[HSE06+SOC] junction between GaAs1−xPx (x = 0.875) and Al0.125Ga0.875P0.8125Sb0.1875, (001) orientation, at the in-plane lattice constant of GaP: electron barrier from the first layer into the second = -0.202 eV, hole barrier from the first layer into the second = -0.412 eV, theoretical first layer's gap = 2.095 eV, theoretical second layer's gap = 1.481 eV
[HSE06+SOC] junction between GaN and AlxGa1−xN (x = 0.5625), (0001) orientation, at the in-plane lattice constant of Al0.8125Ga0.1875N: electron barrier from the first layer into the second = 0.681 eV, theoretical first layer's gap = 3.314 eV, theoretical second layer's gap = 4.514 eV
[HSE06+SOC] junction between ZnxCd1−xS (x = 0.3125) and MgS1−xSex (x = 0.125), (001) orientation, at the in-plane lattice constant of GaAs: electron barrier from the first layer into the second = 1.162 eV, hole barrier from the first layer into the second = 0.719 eV, theoretical first layer's gap = 2.353 eV, theoretical second layer's gap = 4.234 eV
[HSE06+SOC] Mg0.125Zn0.875O/Cd0.25Zn0.75O on Cd0.25Zn0.75O(0001): electron barrier from the first layer into the second = -0.658 eV, theoretical first layer's gap = 2.75 eV, theoretical second layer's gap = 1.91 eV
[HSE06+SOC] In0.375Ga0.625As/In0.25Al0.5625Ga0.1875As on In0.375Al0.625As(001): electron barrier from the first layer into the second = 0.618 eV, hole barrier from the first layer into the second = 0.277 eV, theoretical first layer's gap = 0.726 eV, theoretical second layer's gap = 1.62 eV
[HSE06+SOC] junction between InAs0.625P0.1875Sb0.1875 and HgxMg1−xSe (x = 0.3125), (110) orientation, at the in-plane lattice constant of GaSb (remark: this method failed a lab check: barrier for electrons): electron barrier from the first layer into the second = 0.356 eV
[a dielectric-dependent hybrid+SOC] junction between PbTiO3 and CaSnO3, (001) orientation, at the in-plane lattice constant of SrTiO3 (remark: this method failed a lab check: barrier for electrons): electron barrier from the first layer into the second = 0.916 eV
[HSE06+SOC] junction between AlxGa1−xAs (x = 0.875) and ZnSe, (110) orientation, at the in-plane lattice constant of Ge (remark: this method failed a lab check: barrier for electrons): electron barrier from the first layer into the second = -0.222 eV
[a dielectric-dependent hybrid+SOC] PbZr0.5Ti0.5O3/PbSn0.75Ti0.25O3 on PbSn0.75Ti0.25O3(001) (remark: this method failed a lab check: barrier for electrons): electron barrier from the first layer into the second = -0.116 eV
[HSE06+SOC] junction between Si1−xGex (x = 0.1875) and Si1−xGex (x = 0.5), (001) orientation, at the in-plane lattice constant of Si0.5Ge0.5: electron barrier from the first layer into the second = 0.295 eV, hole barrier from the first layer into the second = -0.176 eV, theoretical first layer's gap = 0.849 eV, theoretical second layer's gap = 0.968 eV
[HSE06+SOC] junction between Si1−xSnx (x = 0.09375) and Ge, (001) orientation, at the in-plane lattice constant of Si: electron barrier from the first layer into the second = 0.429 eV, theoretical first layer's gap = 0.693 eV, theoretical second layer's gap = 0.455 eV
[HSE06+SOC] junction between AlxGa1−xSb (x = 0.4375) and Al0.6875Ga0.3125As0.25Sb0.75, (001) orientation, at the in-plane lattice constant of GaSb: electron barrier from the first layer into the second = -0.0461 eV, hole barrier from the first layer into the second = 0.201 eV, theoretical first layer's gap = 1.12 eV, theoretical second layer's gap = 1.27 eV
[HSE06+SOC] junction between Hg0.0625Cd0.8125Mg0.125Se and MgTe, (001) orientation, at the in-plane lattice constant of CdS0.375Te0.625: electron barrier from the first layer into the second = 1.75 eV, hole barrier from the first layer into the second = -0.0724 eV, theoretical first layer's gap = 1.33 eV, theoretical second layer's gap = 3.01 eV
[HSE06+SOC] junction between AlxGa1−xN (x = 0.375) and In0.1875Al0.375Ga0.4375N, (0001) orientation, at the in-plane lattice constant of GaN: electron barrier from the first layer into the second = -0.513 eV, theoretical first layer's gap = 3.881 eV, theoretical second layer's gap = 3.201 eV
[HSE06+SOC] junction between In0.1875Al0.3125Ga0.5As and In0.0625Ga0.9375As0.9375P0.0625, (001) orientation, at the in-plane lattice constant of GaAs: electron barrier from the first layer into the second = -0.201 eV, hole barrier from the first layer into the second = -0.102 eV, theoretical first layer's gap = 1.550 eV, theoretical second layer's gap = 1.247 eV